{"compound": "Al₄FeTb", "space_group": "P2₁/m", "method": "r²SCAN", "remark": "4f moments left out", "total magnetization [μB per formula unit]": 0.00}
{"compound": "GeIr₂O₆", "space_group": "P4₂/mnm", "method": "r²SCAN", "total magnetization [μB per formula unit]": 0.00}
{"compound": "LaNi₈", "space_group": "C2/m", "method": "r²SCAN", "total magnetization [μB per formula unit]": 4.09}
{"compound": "Br₄CaKRb", "space_group": "Imma", "method": "r²SCAN", "total magnetization [μB per formula unit]": 0.00}
{"compound": "MgCr5Te3Se5", "space_group": "Cm", "method": "HSE06", "remark": "another spin order may be lower", "total magnetization [μB per formula unit]": 16.00}
{"compound": "AgCo₃Ti₂", "space_group": "R3̄m", "method": "PBE", "remark": "another spin order may be lower", "total magnetization [μB per formula unit]": 2.35}
{"compound": "D019 GeMn₃", "method": "revPBE", "remark": "in its own antiferromagnetic order", "total magnetization [μB per formula unit]": 0.00}
{"compound": "BCs₂K₂Pt₂", "space_group": "I4/mmm", "method": "r²SCAN+rVV10", "total magnetization [μB per formula unit]": 0.00}
{"compound": "Ru₅Si₃", "space_group": "Cmmm", "method": "r²SCAN", "remark": "another spin order may be lower", "total magnetization [μB per formula unit]": 1.38}
{"compound": "Be₂C₂Si", "space_group": "P4₂/nmc", "method": "r²SCAN", "total magnetization [μB per formula unit]": 0.00}
{"compound": "BaS₃Ta", "space_group": "P6₃/mmc", "method": "PBEsol", "total magnetization [μB per formula unit]": 0.00}
{"compound": "HfVO4", "space_group": "Pc", "method": "PBEsol", "remark": "another spin order may be lower", "total magnetization [μB per formula unit]": 1.00}
{"compound": "Cu2InAlSe2S2", "space_group": "C2", "method": "HSE06", "total magnetization [μB per formula unit]": 0.00}
{"compound": "Cu₄O₅S", "space_group": "I4̄", "method": "r²SCAN+D4", "total magnetization [μB per formula unit]": 0.00}
{"compound": "CoO₆SbSr₂", "space_group": "I4/m", "method": "r²SCAN", "remark": "not the ground state", "total magnetization [μB per formula unit]": 4.0}
{"compound": "HfNa₃O₆Ru", "space_group": "R3̄c", "method": "r²SCAN", "total magnetization [μB per formula unit]": 0.00}
{"compound": "CeFH₂O₂", "space_group": "P2₁/m", "method": "r²SCAN+U", "total magnetization [μB per formula unit]": 0.00}
{"compound": "BaLuNi₂O₅", "space_group": "P4/mmm", "method": "PBE+U", "remark": "another spin order may be lower", "total magnetization [μB per formula unit]": 3.00}
{"compound": "NaCl-type CaSe", "method": "r²SCAN", "total magnetization [μB per formula unit]": 0.00}
{"compound": "OSeSr₂", "space_group": "Pmmn", "method": "HSE06", "total magnetization [μB per formula unit]": 0.00}
{"compound": "CoGa₄Pd₃Sr₂", "space_group": "P4̄m2", "method": "PBEsol+SOC", "remark": "another spin order may be lower", "total magnetization [μB per formula unit]": 0.59}
{"compound": "Co7Pt", "space_group": "Fm-3m", "method": "r²SCAN", "total magnetization [μB per formula unit]": 13.81}
{"compound": "Cl₈MnNa₂Tl", "space_group": "P1̄", "method": "r²SCAN+U+rVV10", "total magnetization [μB per formula unit]": 4.00}
{"compound": "CoFe₂Mn", "space_group": "P4mm", "method": "PBEsol", "remark": "another spin order may be lower", "total magnetization [μB per formula unit]": 7.84}
{"compound": "Ta3WMn8", "space_group": "P1", "method": "r²SCAN", "total magnetization [μB per formula unit]": 1.6}
{"compound": "LaMnO₄Rh", "space_group": "P1̄", "method": "r²SCAN+U", "total magnetization [μB per formula unit]": 0.00}
{"compound": "AgCl₆CuRe", "space_group": "R3̄", "method": "r²SCAN+rVV10", "total magnetization [μB per formula unit]": 0.00}
{"compound": "Ag₃Se₄Te", "space_group": "Cmmm", "method": "r²SCAN+rVV10", "total magnetization [μB per formula unit]": 0.00}
{"compound": "F₆Rb₂S", "space_group": "R3m", "method": "r²SCAN", "total magnetization [μB per formula unit]": 0.00}
{"compound": "KPPd", "space_group": "P4/mmm", "method": "r²SCAN", "total magnetization [μB per formula unit]": 0.00}
{"compound": "C₁₈H₁₂CuS₁₂", "space_group": "P1̄", "method": "r²SCAN+rVV10", "total magnetization [μB per formula unit]": 0.00}
{"compound": "Ta7C6Bi2", "space_group": "P-3m1", "method": "r²SCAN", "total magnetization [μB per formula unit]": 0.00}